Crystal, Symmetry, System, Method, Lowest q = 0 optical phonon frequency ν_opt (minus sign if imaginary) [1/cm]
HgP2, P63/mmc, at 2 gigapascals, r2SCAN+D3(BJ), 17.36